Sr(OH)2·H2O (Pmc21) by r2SCAN → total spin moment 0.00 μB per formula unit
Na3LiPd2C8 (Pm) by HSE06 → total spin moment 0.00 μB per formula unit